DFT results

With r²SCAN, we obtain for BaO₄Ru (space group P2₁/c) a vibrational entropy at 50 K of 24.6 J/(mol K), a vibrational entropy at 100 K of 64.2 J/(mol K), a vibrational entropy at 200 K of 126.6 J/(mol K), a vibrational entropy at 298 K of 171.6 J/(mol K), a vibrational entropy at 600 K of 262.8 J/(mol K) and a vibrational entropy at 1000 K of 336.0 J/(mol K).

Calculations on Ba2Mg4GaSn3 (space group P-4m2) with r²SCAN yield an E_hull of 16 meV atom⁻¹, a cohesive energy per atom of 2.88 eV per atom, a total density of states (TDOS) at EF of 0.44 per eV per atom, a Sommerfeld constant without mass enhancement of 10.3 mJ/(mol K²), a theoretical density of 4.65 g/cm³ and a spin-orbit-corrected formation energy per atom of -0.524 eV per atom.

With r²SCAN, we obtain for HfLa₄N₅ (space group I4) an E_hull of 25 meV atom⁻¹, a cohesive energy per atom of 6.21 eV per atom, a total density of states (TDOS) at EF of 0.21 per eV per atom, a Sommerfeld constant without mass enhancement of 5.0 mJ/(mol K²), a theoretical density of 7.79 g/cm³ and a spin-orbit-corrected formation energy per atom of -1.604 eV per atom.

With r2SCAN+rVV10, we obtain for Ag₂Sn₃Te₄ (space group C2/m) a vibrational entropy at 50 K of 108.0 J/(mol K), a vibrational entropy at 100 K of 229.5 J/(mol K), a vibrational entropy at 200 K of 375.3 J/(mol K), a vibrational entropy at 298 K of 462.6 J/(mol K), a vibrational entropy at 600 K of 619.2 J/(mol K) and a vibrational entropy at 1000 K of 733.5 J/(mol K).

Calculations on Nb4B2SnSe (space group P-6m2) with PBEsol+DMFT yield a Sommerfeld coefficient of 8.488 mJ/(mol K²).

Calculations on CdGe₂MgP₄ (space group I4̄) with PBEsol yield a lowest zone-center optical phonon frequency (negative if imaginary) of 73.75 1/cm, an average linear CTE at room temperature of 4.312 ×10⁻⁶ K⁻¹, a Grüneisen constant γ at room temperature of 0.552, an isobaric heat capacity at room temperature of 176.56 J/(mol K) and a S(298.15 K) of 224.64 J/(mol K).

With r²SCAN, we obtain for Ca₄S₃Se (space group P2/c) a heat capacity Cv at 50 K of 37.6 J/(mol K), a heat capacity Cv at 100 K of 113.6 J/(mol K), a heat capacity Cv at 200 K of 170.4 J/(mol K), a heat capacity Cv at 298 K of 185.6 J/(mol K), a heat capacity Cv at 600 K of 196.0 J/(mol K) and a heat capacity Cv at 1000 K of 198.4 J/(mol K).

Calculations on Ge₂LaRh₅ (space group Immm) with r²SCAN yield an E_hull of 53 meV atom⁻¹, a cohesive energy per atom of 5.49 eV per atom, a total density of states (TDOS) at EF of 0.62 per eV per atom, a Sommerfeld constant without mass enhancement of 11.60 mJ/(mol K²) and a theoretical density of 9.89 g/cm³.